Calculated properties

r2SCAN meta-GGA run on hexagonal V2GaC in P6_3/mmc, No. 194, for T = 600 K finished: median mean free path of heat-carrying phonons = 13 nm, median vg (heat carriers) = 3.1 km s⁻¹, median lifetime of heat-carrying phonons = 4.2 ps
r2SCAN+U run on tetragonal CuCr2O4 in I4_1/amd, No. 141, for T = 600 K finished: median mean free path of heat-carrying phonons = 5.9 nm, median vg (heat carriers) = 3.6 km s⁻¹, median lifetime of heat-carrying phonons = 1.8 ps
r2SCAN+U run on monoclinic Rb2Ni2TeO6 in C2/m, No. 12, for T = 300 K finished: median mean free path of heat-carrying phonons = 10 nm, median vg (heat carriers) = 2.7 km s⁻¹, median lifetime of heat-carrying phonons = 3.1 ps
r2SCAN meta-GGA run on monoclinic Hf3N4 in C2/m, No. 12, for T = 600 K finished: median mean free path of heat-carrying phonons = 13 nm, median vg (heat carriers) = 2.9 km s⁻¹, median lifetime of heat-carrying phonons = 5.1 ps
r2SCAN+rVV10 run on KCdAs in P4/nmm, at 300 K finished: median mean free path of heat-carrying phonons = 21 nm, median vg (heat carriers) = 1.7 km s⁻¹, median lifetime of heat-carrying phonons = 10 ps
r2SCAN meta-GGA run on rhombohedral NaErO2 in R-3m, No. 166, for T = 300 K finished: median mean free path of heat-carrying phonons = 33 nm, median vg (heat carriers) = 3.1 km s⁻¹, median lifetime of heat-carrying phonons = 9.4 ps
r2SCAN+rVV10 run on orthorhombic Si2Se in Cmcm, No. 63, for T = 300 K finished: median mean free path of heat-carrying phonons = 51 nm, median vg (heat carriers) = 3.0 km s⁻¹, median lifetime of heat-carrying phonons = 16 ps
r2SCAN meta-GGA run on orthorhombic SrGeOS2 in P2_12_12_1, No. 19, for T = 600 K finished: median mean free path of heat-carrying phonons = 6.4 nm, median vg (heat carriers) = 2.1 km s⁻¹, median lifetime of heat-carrying phonons = 3.2 ps
r2SCAN+U run on trigonal ZnMnTeO6 in P-31c, No. 163, for T = 600 K finished: median mean free path of heat-carrying phonons = 14 nm, median vg (heat carriers) = 3.4 km s⁻¹, median lifetime of heat-carrying phonons = 3.9 ps
r2SCAN+rVV10 run on tetragonal BaSe2S in P-42_1m, No. 113, for T = 300 K finished: median mean free path of heat-carrying phonons = 14 nm, median vg (heat carriers) = 1.9 km s⁻¹, median lifetime of heat-carrying phonons = 6.7 ps
r2SCAN meta-GGA run on beta-ZnB4O7, for T = 300 K finished: median mean free path of heat-carrying phonons = 130 nm, median vg (heat carriers) = 5.3 km s⁻¹, median lifetime of heat-carrying phonons = 20 ps
r2SCAN meta-GGA run on β′-MoO3, for T = 300 K finished: median mean free path of heat-carrying phonons = 8.7 nm, median vg (heat carriers) = 3.0 km s⁻¹, median lifetime of heat-carrying phonons = 2.8 ps
r2SCAN meta-GGA run on 2-MnP4, for T = 600 K finished: median mean free path of heat-carrying phonons = 37 nm, median vg (heat carriers) = 4.3 km s⁻¹, median lifetime of heat-carrying phonons = 8.6 ps
r2SCAN meta-GGA run on CsCl-type RuAl, for T = 600 K finished: median mean free path of heat-carrying phonons = 98 nm, median vg (heat carriers) = 3.4 km s⁻¹, median lifetime of heat-carrying phonons = 26 ps
r2SCAN+U run on monoclinic Li2CrF6 in P2_1/c, No. 14, for T = 300 K finished: median mean free path of heat-carrying phonons = 6.9 nm, median vg (heat carriers) = 2.8 km s⁻¹, median lifetime of heat-carrying phonons = 2.4 ps
r2SCAN meta-GGA run on rhombohedral MgS in R3m, No. 160, for T = 300 K finished: median mean free path of heat-carrying phonons = 67 nm, median vg (heat carriers) = 3.3 km s⁻¹, median lifetime of heat-carrying phonons = 18 ps